Computed values

Pb2Sn4STe5 (P3m1) by mBEEF → unit-cell volume 380.3 Å³, number of formula units Z 1
Na3Bi2O6 (C2) by r²SCAN → conventional cell volume (Z = 4) 651.6 Å³, volume per atom 14.81 Å³